{"formula": "monoclinic Hg2TeF5", "sg": "Cm, monoclinic", "case": "wavelength: 633, thickness: 10", "xc": "r2SCAN", "reflectivity difference ΔR between polarisations at λ = 633 nm [points]": 80}